Simulation summary

Sc3HfTe4(10-10) surface (space group P-3m1); r²SCAN; surface formation energy 0.61 J m⁻²
BaCoF5(001) surface (space group P212121), 2 F termination above BaF; r2SCAN+U; surface formation energy 0.38 J m⁻²
BaZnGeSe4(100) surface (space group Ama2), a half-occupied layer of Ba termination above Se; r2SCAN+rVV10; surface formation energy 0.56 J m⁻²
K2OsO2Cl4 (space group I4/mmm), (101) surface, 5.4 Å film; GGA-PBEsol; surface formation energy 0.07 J m⁻²
V4SiSb2(101) surface (space group I4/mcm), 6.3 Å thick film; GGA-PBEsol; surface formation energy 1.85 J m⁻²
K3Cu2O5(201) surface (space group Cmmm); r2SCAN+U; surface formation energy 0.31 J m⁻²
La2ZrO5(001) surface (space group Pnma); r2SCAN+rVV10; surface formation energy 1.12 J m⁻²
strontium nitrate (Sr(NO3)2) (space group Pa-3), (110) facet, a half-occupied layer of O termination above NO2; r²SCAN; surface formation energy 0.32 J m⁻²
ordered CaTe0.75S0.25(11-20) surface (space group R3m); r2SCAN+rVV10; surface formation energy 0.34 J m⁻²
rock-salt scandium antimonide(110) surface (space group Fm-3m), a half-occupied layer of ScSb termination above ScSb; r2SCAN+rVV10; surface formation energy 1.09 J m⁻²
CuSb2(331) surface (space group Fm-3m); r2SCAN+rVV10; surface formation energy 0.38 J m⁻²
LuCoC(210) surface (space group P4/mmm); r²SCAN; surface formation energy 1.81 J m⁻²
Ga3Al2N2Sb3 (space group Cm), (010) surface, 5.7 Å film; r²SCAN; surface formation energy 0.28 J m⁻²
TiOsIr2(111) surface (space group P4/mmm); r²SCAN; surface formation energy 2.60 J m⁻²
Hf5AgSn3(10-11) surface (space group P63/mcm); r²SCAN (remark: perhaps lowered by a distortion); surface formation energy 1.52 J m⁻²
LiHfPtAl(110) surface (space group F-43m); r²SCAN; surface formation energy 1.21 J m⁻²